Computed values

crystal; space group; functional; remark; net moment [μB/formula unit]
Ca2RuO4; Cmce, #64; HSE06; -; 2.00
PdTe2; P-3m1, #164; optB86b-vdW; -; 0.00
spinel CuCr2Se4; -; SCAN; -; 5.33
Ba3In2Ge2; Immm, #71; r2SCAN; -; 0.00
alpha-Rh2As; -; r2SCAN; -; 0.00
BaMg5Sb4; R3m, #160; HSEsol; -; 0.00
KLaRu2O6; Imm2, #44; HSE06; doubtful: a missing or small moment may come from starting with too little spin, or none; 0.01
HgBe2Te3; I-4m2, #119; r2SCAN+rVV10; -; 0.00
Ba3CaFe2Se9; P3m1, #156; r2SCAN; not the ground state; 0.03
VMoO5; Pmn21, #31; r2SCAN+rVV10; -; 0.00
Ca2Y; I4/mmm, #139; PBEsol; -; 1.0
CoNi3S4; P-43m, #215; r2SCAN; -; 1.44
Ni6Mo2As2O17; R32, #155; r2SCAN+U+rVV10; the magnetic order is undecided; 4.00
Bi2CuO4; I4cm; r2SCAN; -; 0.00
Cs11NaMg2Ge16; P21, #4; r2SCAN; -; 0.00
AlTa3O8; Cmmm, #65; r2SCAN; -; 0.00
Ga2SnVO4; P2/c, #13; r2SCAN+U+rVV10; the magnetic order is undecided; 0.00
Y2SnS4; Fd-3m; r2SCAN; -; 0.00
Zr5Cu4; I4/mmm, #139; r2SCAN; the magnetic order is undecided; 0.00
Rb2SiO3; Cmcm, #63; HSE06; -; 0.00
ZnGaSe2; P4/nmm, #129; r2SCAN+rVV10; -; 0.00
TmN; Fm-3m; r2SCAN; other calculations of this phase find no net moment; 1.99
V3ZrS8; R-3m, #166; rev-vdW-DF2; another spin order may be lower; 2.08
Zr3N2; C2/m, #12; r2SCAN; -; 0.00
LaSi; Cmcm, #63; r2SCAN; -; 0.00
Fe2RuCo5Ni2; Cm, #8; PBEsol; another spin order may be lower; 12.90
TiMn3P4O16; Pm; PBE+U; -; 13.01
TlEuMo2O8; P4/nnc, #126; r2SCAN; -; 6.0
WCu2Co; R-3m, #166; r2SCAN; another spin order may be lower; 1.76
CrV3Se3S; P1, #1; r2SCAN; -; 0.00
Ti2PdCu2Zn2; R-3m, #166; PBEsol+SOC; other calculations of this phase find no net moment; 1.06
wurtz-kesterite Ag2ZnSiS4; -; r2SCAN+rVV10; -; 0.00